Computed values

Crystal, Symmetry, System, Method, Result
LaMg5, #216, -, AM05, density of states within about 0.2 eV of the Fermi energy 0.565 states/eV per atom
V8Au, #139, "(110) surface plane, 12.5 Å film", r²SCAN, density of states within about 0.2 eV of the Fermi energy 1.252 states/eV per atom
PbRhO3, P63/mmc, -, WC, density of states within about 0.2 eV of the Fermi energy 0.567 states/eV per atom
FePd2Ni, #10, at 4 GPa, GGA-PBEsol, density of states within about 0.2 eV of the Fermi energy 0.971 states/eV per atom; mean Fermi speed 3.019 10⁵ m/s; DOS spin polarization near EF -69.35 %; max. atomic spin moment ms 2.966 μB